First-principles data

- orthorhombic IrPTe (Pbca), electrons: r2SCAN + SOC (remark: The undoped crystal's own electrons and holes change the coefficient by 10 μV/K or more up to 10¹⁸ per cm³ at 900 K, and the second set's often at heavier doping and lower temperature too. Those values hang on the gap, and on giving electrons and holes the same relaxation time. r2SCAN usually makes a gap too narrow. HSE06 gives these bands a gap of 1.54 eV) thermopower at 600 K for a doping level of 1e+18 cm⁻³ -582 μV/K, thermopower at 600 K for a doping level of 1e+19 cm⁻³ -385 μV/K, thermopower at 600 K for a doping level of 1e+20 cm⁻³ -199 μV/K, thermopower at 600 K for a doping level of 1e+21 cm⁻³ -75 μV/K